Calculated properties

Task: estimate the HSE03 result for MgMoF6 (space group C2/m) (remark: other calculations of this phase find no net moment).
Answer: net magnetic moment 2.0 μB/formula unit

Q: What does r2SCAN give for Mn2TaGa (space group P4/mmm, No. 123)?
A: The magnetic moment is 4.19 μB per formula unit.

Task: estimate the r2SCAN+rVV10 result for MgW2O6 (space group P4_2/mnm, No. 136).
Answer: magnetic moment 0.00 μB per formula unit

Q: What does optB86b-vdW give for YScTe3 (space group R3m)?
A: The net moment per formula unit is 0.00 μB.

Task: estimate the r2SCANh result for MgHf3N (space group Pm-3m, No. 221).
Answer: net magnetic moment 0.00 μB per formula unit

Task: estimate the r2SCAN result for Ba2Fe2O5 (space group C2, No. 5).
Answer: net magnetic moment 0.00 μB per formula unit

Task: estimate the HSEsol result for Np2Ni2In (space group P4/mbm, No. 127) (remark: not the ground state).
Answer: magnetic moment 7.89 μB per formula unit

Task: estimate the r2SCAN result for NaCl-type SrO.
Answer: net magnetic moment 0.00 μB per formula unit

Task: estimate the r2SCAN result for Ge2ON2 (space group Cmc2_1, No. 36).
Answer: total magnetic moment 0.00 μB/formula unit

Task: estimate the PBE result for Ti2AlRuO6 (space group R3) (remark: another spin order may be lower).
Answer: magnetic moment per formula unit 1.0 μB

Q: What does PBE+U give for EuSr3Ta2O9 (space group P-3m1) (remark: another spin order may be lower)?
A: The magnetic moment is 7.01 μB/formula unit.

Q: What does r2SCAN give for Ba2ZnZrS5 (space group Cmcm, No. 63)?
A: The net magnetic moment is 0.00 μB/formula unit.

Task: estimate the r2SCAN result for Cs2SnI2Cl2 (space group I4/mmm).
Answer: total magnetic moment 0.00 μB per formula unit

Q: What does r2SCAN give for Yb3Tl (space group Pm-3m, No. 221)?
A: The total magnetic moment is 0.7 μB per formula unit.

Task: estimate the PBE result for ZnP2O6 (space group C2/c).
Answer: total spin moment per formula unit 0.00 μB

Q: What does r2SCAN give for cristobalite-type BPO4 (space group I-4)?
A: The total magnetic moment is 0.00 μB/formula unit.

Q: What does r2SCAN+rVV10 give for ZrTaV2Se6 (space group P6_3, No. 173)?
A: The net moment per formula unit is 0.00 μB.

Q: What does r2SCAN give for Au2ScRuO6 (space group P-1)?
A: The net magnetic moment is 0.00 μB per formula unit.

Task: estimate the revTPSS result for Mn3Co3Ga2 (space group P-4m2, No. 115).
Answer: total magnetic moment 12.97 μB/formula unit

Task: estimate the r2SCAN result for Fe5Ga2Pb (space group I4/mmm) (remark: another spin order may be lower).
Answer: net magnetic moment 12.02 μB/formula unit

Q: What does PBE give for SrCu4Sn2 (space group I4/mcm, No. 140)?
A: The net moment is 0.00 μB/formula unit.

Q: What does r2SCAN+rVV10 give for Tl3AgICl3 (space group R3m, No. 160)?
A: The net magnetic moment is 0.00 μB/formula unit.

Task: estimate the r2SCAN+rVV10 result for TlRhTe2 (space group P-3m1).
Answer: net magnetic moment 0.00 μB/formula unit

Task: estimate the r2SCAN result for YNbF6 (space group P2_1/m, No. 11).
Answer: total magnetic moment 0.00 μB/formula unit